Q: What does DFT (r2SCAN) give for orthorhombic ZnRh3Mg2(001) (Cmmm, No. 65) (a half-occupied layer of Rh termination above Mg2Zn)?
A: The directionally averaged tensile surface stress is 0.3 N/m.

Q: What does DFT (r2SCAN) give for the (0001) surface of Ba10Al3Ge7 (P63/mcm) (ending in half a plane of Ba over 3 Ba)?
A: The directionally averaged tensile surface stress is 0.4 N/m.